Computed values

| formula | symmetry | functional | remark | result |
|---|---|---|---|---|
| CuCoBa2N2 | Pmmm | PBEsol+DMFT | - | largest lasting moment of a d shell in the paramagnet 1.762 μB; largest instantaneous moment of a d shell 2.009 μB |
| disulfur dibromide | Aea2 | r2SCAN+rVV10 | - | bulk over shear modulus 1.57; longitudinal sound speed 2.46 km/s; transverse sound speed 1.44 km/s; mean sound speed 1.60 km/s; Debye temperature 156 K; minimum lattice thermal conductivity 0.32 W/(m K) |
| WC-type ruthenium monoboride | - | DFT-r2SCAN | - | resistivity rise at 300 K 0.44 % per K; resistivity at 77 K 0.42 μΩ cm; resistivity of 8nm wire along best of three axes at 300 K 11 μΩ cm; current weighted mean free path at 300 K 17 nm; Drude lifetime at 300 K 21 fs; electronic thermal conductivity by Wiedemann Franz at 300 K 110 W/(m K) |
| melt-quenched amorphous Ge0.33Te0.67 | - | r2SCAN with HSE06's shift | a learned potential made the glass | refractive index at 1550 nm 4.642 |